Calculated properties

According to r²SCAN, SnInAlMgO₆ in R3 has a volume of the unit cell (hexagonal axes) of 327.9 Å³ and a number of atoms in the cell of 30.
According to AM05, CuSi in Immm has a volume of the unit cell (Z = 4) of 109.2 Å³ and a volume per atom of 13.65 Å³.